Simulation summary

[r²SCAN] BaVO2(SeO3)F in Pbca, orthorhombic: shear modulus of elasticity = 24.0 GPa, modulus of elasticity = 60.9 GPa, lateral contraction ratio ν = 0.27, ρ_calc = 4.36 g/cm³, bulk modulus of elasticity = 43.3 GPa, universal anisotropy = 0.25
[r²SCAN] V2Rh9Al in P4/mmm, tetragonal: shear modulus of elasticity = 142 GPa, modulus of elasticity = 362 GPa, lateral contraction ratio ν = 0.27, ρ_calc = 10.8 g/cm³, bulk modulus of elasticity = 262 GPa, universal anisotropy = 0.44
[r²SCAN] Ni5Cu2Al in I4/mmm, tetragonal: shear modulus of elasticity = 82.4 GPa, modulus of elasticity = 217 GPa, lateral contraction ratio ν = 0.32, ρ_calc = 8.49 g/cm³, bulk modulus of elasticity = 195 GPa, universal anisotropy = 1.7
[r²SCAN+U+rVV10] Fe2(C2O4)(HPO4)2·2H2O in P-1, triclinic: shear modulus of elasticity = 23 GPa, modulus of elasticity = 60 GPa
[r²SCAN+rVV10] Ba3PdSe4 in Pmmm: shear modulus of elasticity = 24 GPa, modulus of elasticity = 62 GPa
[r²SCAN] Ca3Ag2Zn in Cmmm, orthorhombic: shear modulus of elasticity = 15.9 GPa, modulus of elasticity = 42.0 GPa, lateral contraction ratio ν = 0.32, ρ_calc = 4.48 g/cm³, bulk modulus of elasticity = 39.4 GPa, universal anisotropy = 0.16
[r²SCAN+rVV10] K2EuSiSe5 in P21/c, monoclinic: shear modulus of elasticity = 14.9 GPa, modulus of elasticity = 38.1 GPa, lateral contraction ratio ν = 0.28, ρ_calc = 4.33 g/cm³, bulk modulus of elasticity = 28.8 GPa, universal anisotropy = 0.55; vs experimental value: density 4.236 g/cm³ (monoclinic, 171 K, calculated from X-ray cell)
[r²SCAN] Fe3Al3Si2 in P-1, triclinic: shear modulus of elasticity = 94.1 GPa, modulus of elasticity = 233 GPa, lateral contraction ratio ν = 0.24, ρ_calc = 5.07 g/cm³, bulk modulus of elasticity = 148 GPa, universal anisotropy = 0.39
[r²SCAN] AcCuOS in P4/nmm, tetragonal: shear modulus of elasticity = 40 GPa, modulus of elasticity = 103 GPa
[r²SCAN+rVV10] La2S3 (lanthanum sesquisulfide) in Pnma, orthorhombic: shear modulus of elasticity = 36.8 GPa, modulus of elasticity = 95.1 GPa, lateral contraction ratio ν = 0.29, ρ_calc = 4.98 g/cm³, bulk modulus of elasticity = 76.4 GPa, universal anisotropy = 0.13; vs experimental value: density 5 g/cm³ (orthorhombic)
[r²SCAN] Al2AsP in P-4m2: shear modulus of elasticity = 48.2 GPa, modulus of elasticity = 121 GPa, lateral contraction ratio ν = 0.26, ρ_calc = 3.06 g/cm³, bulk modulus of elasticity = 82.9 GPa, universal anisotropy = 0.52
[r²SCAN] La2MgRh3Ga4 in P-4m2: shear modulus of elasticity = 16.3 GPa, modulus of elasticity = 46.5 GPa, lateral contraction ratio ν = 0.42, ρ_calc = 7.55 g/cm³, bulk modulus of elasticity = 100 GPa, universal anisotropy = 5.7